DFT results

Calculations on a freestanding sheet of Co1 Pt1 Se4 [C2/m] (2L) with PBEsol+DMFT yield a Sommerfeld coefficient of 10.008 mJ/(mol K²).